Calculated properties

| formula | space group | method | result |
|---|---|---|---|
| CoFe3(PO4)4 | Pm | r2SCAN+U | conventional cell volume 273.4 Å³; number of atoms in the cell 24; volume per atom 11.39 Å³ |
| Cu2Li2LuTe4 | P-3m1, #164 | optB86b-vdW | conventional cell volume 213.3 Å³; number of formula units Z 1 |
| CoFe2V3O8 | R-3m | r²SCAN | unit cell volume (hexagonal axes, Z = 3) 437.2 Å³ |
| Heusler AlCo2Ti | - | r²SCAN | cell volume V 197.3 Å³; number of atoms in the cell 16; volume per atom 12.33 Å³ |